Compound & Space group & Case & Method & Remark & Result \\
\hline
ordered Hg₀.₂₅Zn₀.₇₅S & Pmn2₁ & - & r²SCAN + spin-orbit coupling & - & undoped electrical conductivity over relaxation time along the a axis at 900 K 0.00010 ×10¹⁸ per Ω m s; b-axis electrical conductivity per relaxation time σ/τ of the undoped material at 900 K 9.2e-05 ×10¹⁸ per Ω m s; undoped electrical conductivity over relaxation time along the c axis at 900 K 0.00011 ×10¹⁸ per Ω m s \\
weberite (Na₂MgAlF₇) & - & hole-type charge carriers & r²SCAN + spin-orbit coupling & The holes are so heavy that they may hop rather than move in bands, which the calculation assumes & S at carrier concentration 1e+18 cm⁻³ and T = 600 K 851 uV/K; S at carrier concentration 1e+19 cm⁻³ and T = 600 K 652 uV/K; S at carrier concentration 1e+20 cm⁻³ and T = 600 K 454 uV/K; S at carrier concentration 1e+21 cm⁻³ and T = 600 K 256 uV/K \\